Simulation summary

## AgMg2GaTe4 in I-42m
DFT (r2SCAN) results
NLO coefficient d_powder: 32.4 pm/V
maximum SHG coefficient d for parallel pump and harmonic polarizations: 44.3 pm/V
Miller's ratio: 0.170 pm/V